Simulation summary

With r²SCAN, we obtain for tetragonal TbCuSb2 in P4/nmm a temperature coefficient of resistivity at room temperature of 0.35 % per K, an electrical resistivity at 77 K of 4.0 μΩ·cm, a 300 K resistivity of a 8 nm line along the most conductive of the three axes of 35 μΩ·cm, a current-weighted average electron MFP ⟨ℓ⟩ at room temperature of 9.7 nm, a Drude momentum relaxation time at room temperature of 9.2 fs and a κe (Wiedemann–Franz, 300 K) of 36 W/mK.
Calculations on trigonal Hf3C2N in P-3m1 with PBEsol + SOC yield a temperature coefficient of resistivity at room temperature of 0.48 % per K, an electrical resistivity at 77 K of 0.89 μΩ·cm, a 300 K resistivity of a 8 nm line along the most conductive of the three axes of 26 μΩ·cm, a current-weighted average electron MFP ⟨ℓ⟩ at room temperature of 16 nm, a Drude momentum relaxation time at room temperature of 17 fs and a κe (Wiedemann–Franz, 300 K) of 73 W/mK.
Calculations on tetragonal NaBi in P4/mmm with PBEsol + SOC yield a temperature coefficient of resistivity at room temperature of 0.34 % per K, an electrical resistivity at 77 K of 5.1 μΩ·cm, a 300 K resistivity of a 8 nm line along the most conductive of the three axes of 22 μΩ·cm, a current-weighted average electron MFP ⟨ℓ⟩ at room temperature of 8.6 nm, a Drude momentum relaxation time at room temperature of 7.2 fs and a κe (Wiedemann–Franz, 300 K) of 33 W/mK.